DFT results

Within r2SCAN+U, tetragonal Ca₃Cu₂O₁₂V₃ [I4₁/acd, #142] is found to have a copper 3d occupation number per atom of 9.4, a copper 3d band centre (filled states only, Fermi level at zero) of -3.20 eV, a vanadium 3d occupation number per atom of 2.9, a vanadium 3d band centre (filled states only, Fermi level at zero) of -5.29 eV, an oxygen 2p occupation number per atom of 5.0 and an oxygen 2p band centre (filled states only, Fermi level at zero) of -4.46 eV.
monoclinic Na₂NiO₆Os [P2₁/c, #14] was studied in r2SCAN+U, where its nickel 3d occupation number per atom equals 8.1, its centroid of the occupied Ni 3d PDOS (E_VBM = 0) equals -2.73 eV, its osmium 5d occupation number per atom equals 4.7, its centroid of the occupied Os 5d PDOS (E_VBM = 0) equals -5.96 eV, its oxygen 2p occupation number per atom equals 4.9 and its centroid of the occupied O 2p PDOS (E_VBM = 0) equals -2.60 eV.
Within DFT-r2SCAN, hexagonal AgMgPd [P6₃/mmc, #194] is found to have a palladium 4d occupation number per atom of 9.7, a palladium 4d band centre (filled states only, Fermi level at zero) of -2.86 eV, a silver 4d occupation number per atom of 9.9 and a silver 4d band centre (filled states only, Fermi level at zero) of -5.01 eV.
monoclinic C₆H₁₆Cl₄MnN₂ [P2₁/m, #11] was studied in r2SCAN+rVV10, where its nitrogen 2p occupation number per atom equals 2.8, its centroid of the occupied N 2p PDOS (E_VBM = 0) equals -7.61 eV, its hydrogen 1s occupation number per atom equals 0.6, its centroid of the occupied H 1s PDOS (E_VBM = 0) equals -5.95 eV, its manganese 3d occupation number per atom equals 5.3 and its centroid of the occupied Mn 3d PDOS (E_VBM = 0) equals -1.56 eV.
Y6Zn2Sb [Immm] was studied in DFT-r2SCAN, where its antimony 5p occupation number per atom equals 3.9 and its antimony 5p band centre (filled states only, Fermi level at zero) equals -3.24 eV.
Within DFT-r2SCAN, orthorhombic EuAl₃CmO₇ [Cmm2, #35] is found to have a number of electrons in occupied 6d states per curium atom of 1.1, a centre of gravity of the filled curium 6d states with respect to the Fermi energy of -6.90 eV, a number of electrons in occupied 5f states per curium atom of 7.1, a centre of gravity of the filled curium 5f states with respect to the Fermi energy of -4.66 eV, an oxygen 2p occupation number per atom of 5.1 and an oxygen 2p band centre (filled states only, Fermi level at zero) of -6.62 eV.
orthorhombic F₂Na₄NiO₇P₂ [Imma, #74] was studied in r2SCAN+U, where its nickel 3d occupation number per atom equals 8.2, its centroid of the occupied Ni 3d PDOS (E_VBM = 0) equals -1.92 eV, its phosphorus 3p occupation number per atom equals 1.1, its centroid of the occupied P 3p PDOS (E_VBM = 0) equals -5.20 eV, its oxygen 2p occupation number per atom equals 5.1 and its centroid of the occupied O 2p PDOS (E_VBM = 0) equals -2.93 eV.
Within DFT-r2SCAN, hexagonal F₈OsTl₃ [P6₃mc, #186] is found to have a thallium 6s occupation number per atom of 1.9, a centroid of the occupied Tl 6s PDOS (E_VBM = 0) of -2.56 eV, a thallium 6p occupation number per atom of 0.4, a centroid of the occupied Tl 6p PDOS (E_VBM = 0) of -3.17 eV, an osmium 5d occupation number per atom of 5.0 and a centroid of the occupied Os 5d PDOS (E_VBM = 0) of -5.43 eV.
Within r2SCAN+U, tetragonal F₆Mn₂Zn [P4₂/mnm, #136] is found to have a zinc 3d occupation number per atom of 10, a centroid of the occupied Zn 3d PDOS (E_VBM = 0) of -4.52 eV, a manganese 3d occupation number per atom of 5.1, a centroid of the occupied Mn 3d PDOS (E_VBM = 0) of -1.67 eV, a fluorine 2p occupation number per atom of 5.8 and a centroid of the occupied F 2p PDOS (E_VBM = 0) of -4.45 eV.
hexagonal GaInPd₂ [P6₃/mmc, #194] was studied in DFT-r2SCAN, where its gallium 4s occupation number per atom equals 1.2, its gallium 4s band centre (filled states only, Fermi level at zero) equals -6.51 eV, its gallium 4p occupation number per atom equals 1.9 and its gallium 4p band centre (filled states only, Fermi level at zero) equals -3.92 eV.
Within DFT-r2SCAN, tetragonal GeIrLa [I4₁md, #109] is found to have a germanium 4s occupation number per atom of 1.4, a germanium 4s band centre (filled states only, Fermi level at zero) of -9.06 eV, a germanium 4p occupation number per atom of 2.8 and a germanium 4p band centre (filled states only, Fermi level at zero) of -3.10 eV.
orthorhombic LiRbS₄Tb₂ [Cmcm, #63] was studied in DFT-r2SCAN, where its rubidium 4p occupation number per atom equals 6.0, its centroid of the occupied Rb 4p PDOS (E_VBM = 0) equals -9.56 eV, its terbium 5d occupation number per atom equals 1.8, its sulfur 3p occupation number per atom equals 4.9 and its centroid of the occupied S 3p PDOS (E_VBM = 0) equals -1.48 eV.
Within r2SCAN+U, triclinic BaCo₄InO₇ [P1, #1] is found to have an indium 5p occupation number per atom of 0.7, a centroid of the occupied In 5p PDOS (E_VBM = 0) of -4.44 eV, an oxygen 2p occupation number per atom of 5.2 and a centroid of the occupied O 2p PDOS (E_VBM = 0) of -3.44 eV.
orthorhombic B₂Hf₂Ti [Immm, #71] was studied in DFT-r2SCAN, where its hafnium 5d occupation number per atom equals 3.0, its hafnium 5d band centre (filled states only, Fermi level at zero) equals -2.28 eV, its titanium 3d occupation number per atom equals 2.8, its titanium 3d band centre (filled states only, Fermi level at zero) equals -1.81 eV, its boron 2p occupation number per atom equals 2.6 and its boron 2p band centre (filled states only, Fermi level at zero) equals -3.01 eV.
Within DFT-r2SCAN, tetragonal AuNScY₂ [P4/mmm, #123] is found to have an yttrium 4d occupation number per atom of 2.0, an yttrium 4d band centre (filled states only, Fermi level at zero) of -2.35 eV, a scandium 3d occupation number per atom of 1.6, a scandium 3d band centre (filled states only, Fermi level at zero) of -2.32 eV, a gold 5d occupation number per atom of 9.5 and a gold 5d band centre (filled states only, Fermi level at zero) of -4.63 eV.
Within DFT-r2SCAN, hexagonal Al₃Ge₂IrLa₃ [P6̄2m, #189] is found to have a lanthanum 5d occupation number per atom of 2.2, a lanthanum 5d band centre (filled states only, Fermi level at zero) of -2.56 eV, a lanthanum 4f occupation number per atom of 0.2, a lanthanum 4f band centre (filled states only, Fermi level at zero) of -1.95 eV, an iridium 5d occupation number per atom of 8.0 and an iridium 5d band centre (filled states only, Fermi level at zero) of -2.98 eV.
monoclinic K(UO₂)₂(C₂O₄)₂(OH)·2H₂O [P2₁/m, #11] was studied in r2SCAN+U, where its potassium 3p occupation number per atom equals 6.0, its centroid of the occupied K 3p PDOS (E_VBM = 0) equals -10.75 eV, its uranium 6d occupation number per atom equals 1.7, its centroid of the occupied U 6d PDOS (E_VBM = 0) equals -3.42 eV, its uranium 5f occupation number per atom equals 2.6 and its centroid of the occupied U 5f PDOS (E_VBM = 0) equals -1.76 eV.
tetragonal Ga₂InSn [P4/mmm, #123] was studied in DFT-r2SCAN, where its indium 5s occupation number per atom equals 1.2, its indium 5s band centre (filled states only, Fermi level at zero) equals -4.59 eV, its indium 5p occupation number per atom equals 1.7, its indium 5p band centre (filled states only, Fermi level at zero) equals -4.35 eV, its gallium 4s occupation number per atom equals 1.4 and its gallium 4s band centre (filled states only, Fermi level at zero) equals -4.98 eV.
tetragonal In₂MgPd₉ [P4/mmm, #123] was studied in DFT-r2SCAN, where its palladium 4d occupation number per atom equals 9.4, its palladium 4d band centre (filled states only, Fermi level at zero) equals -2.50 eV, its indium 5s occupation number per atom equals 1.1, its indium 5s band centre (filled states only, Fermi level at zero) equals -5.96 eV, its indium 5p occupation number per atom equals 1.9 and its indium 5p band centre (filled states only, Fermi level at zero) equals -3.63 eV.
Within DFT-r2SCAN, MnRhSb [F-43m] is found to have an antimony 5p occupation number per atom of 3.6 and an antimony 5p band centre (filled states only, Fermi level at zero) of -3.64 eV.
CsPTeO5 [P-1] was studied in DFT-r2SCAN, where its tellurium 5p occupation number per atom equals 1.9, its centroid of the occupied Te 5p PDOS (E_VBM = 0) equals -4.54 eV, its oxygen 2p occupation number per atom equals 5.0 and its centroid of the occupied O 2p PDOS (E_VBM = 0) equals -2.70 eV.
Within DFT-r2SCAN, monoclinic FeTe₄V₂ [C2/m, #12] is found to have an iron 3d occupation number per atom of 6.5, an iron 3d band centre (filled states only, Fermi level at zero) of -3.72 eV, a vanadium 3d occupation number per atom of 3.9, a vanadium 3d band centre (filled states only, Fermi level at zero) of -1.80 eV, a tellurium 5s occupation number per atom of 1.8 and a tellurium 5s band centre (filled states only, Fermi level at zero) of -11.71 eV.
tetragonal NiO₆V₂ [P4₂/mnm, #136] was studied in r2SCAN+U, where its nickel 3d occupation number per atom equals 8.1, its centroid of the occupied Ni 3d PDOS (E_VBM = 0) equals -2.77 eV, its vanadium 3d occupation number per atom equals 2.8, its centroid of the occupied V 3d PDOS (E_VBM = 0) equals -4.07 eV, its oxygen 2p occupation number per atom equals 4.8 and its centroid of the occupied O 2p PDOS (E_VBM = 0) equals -3.18 eV.
orthorhombic Al₄BaSr₂ [Immm, #71] was studied in DFT-r2SCAN, where its barium 5p occupation number per atom equals 6.0, its barium 5p band centre (filled states only, Fermi level at zero) equals -13.43 eV, its aluminum 3p occupation number per atom equals 2.8 and its aluminum 3p band centre (filled states only, Fermi level at zero) equals -1.43 eV.